formula & symmetry & case & method & phonon frequency below which 50% of the heat is carried [cm⁻¹] & phonon frequency below which 90% of the heat is carried [cm⁻¹] \\
\hline
AgAlGeSe₄ & I4̄, tetragonal & T/K = 600 & r2SCAN+rVV10 & 26 & 73 \\
TiS & P63/mmc & at 600 K & DFT (r2SCAN) & 115 & 217 \\
Ca₂MgF₆ (calcium magnesium fluoride) & P4₂/mnm, tetragonal & T/K = 600 & DFT (r2SCAN) & 81 & 265 \\
TbBi₂O₄Cl & P4/mmm, tetragonal & T/K = 300 & DFT (r2SCAN) & 59 & 307 \\